Computed values

When LaB2O4F (space group #61) (300 K) is calculated with DFT (r2SCAN), the ρc_v is 2.20 MJ/(m³ K).
We ran DFT (r2SCAN) on GaNb3(PO4)6 (space group R3) (at 300 K) and found that its ρc_v is 1.91 MJ/(m³ K).
We ran DFT (r2SCAN) on cadmium(II) sulfate (CdSO4) (space group #63) (300 K) and found that its ρc_v is 2.11 MJ/(m³ K).
We ran r2SCAN+U on TbCu3Fe4O12 (space group #204) (300 K) and found that its ρc_v is 3.17 MJ/(m³ K) and its cubic force at classical thermal amplitudes (% of harmonic) is 14.